Computed values

crystal, symmetry, theory, result
tetragonal In₂PAs, #122, PET-OMAD-S (machine-learned potential), unit cell volume 428.4 Å³; number of formula units Z 4
monoclinic Sn₃GeTe₄, #8, r2SCAN+rVV10, unit cell volume 492.3 Å³; number of atoms in the cell 16; volume per atom 30.77 Å³
Sn3Se4Te2, P-3m1, HSE06+D3(BJ), unit cell volume 236.8 Å³; number of atoms in the cell 9
tetragonal Ga₃PAs₂, #119, LAK, unit cell volume (12 atoms) 274.8 Å³; volume per atom 22.90 Å³
rock-salt scandium phosphide, -, PET-OMat-S (machine-learned potential), unit cell volume 150.6 Å³; number of formula units Z 4; volume per atom 18.83 Å³
monoclinic SiGe, #8, GFN1-xTB (tight binding), unit cell volume 277.1 Å³; number of formula units Z 6; volume per atom 23.09 Å³
trigonal Li₄Ti₃V₂O₁₂, #147, PBE+U, unit cell volume 213.8 Å³; number of formula units Z 1; volume per atom 10.18 Å³
monoclinic AlI₃ (aluminum iodide), #14, PBE, unit cell volume 878.9 Å³; number of formula units Z 4
trigonal NaLiB₂C₂, #164, r2SCAN, unit cell volume (6 atoms) 51.00 Å³
cubic CsLi₂Sb, #225, PBE+D4, unit cell volume 440.7 Å³; number of atoms in the cell 16
trigonal Cd₃SeTe₂, #156, LDA, unit cell volume 183.9 Å³; number of formula units Z 1
cubic Pt₂Li, #227, PET-OMAD-S (machine-learned potential), unit cell volume 396.0 Å³; number of atoms in the cell 24; volume per atom 16.50 Å³